[r2SCAN] delta′-strontium metasilicate (P2_1/c, No. 14): Fröhlich α (electrons) = 2.72, electron polaron binding energy Ep = 149 meV, polaron mass for electrons = 0.76 mₑ, average ħω_LO = 53 meV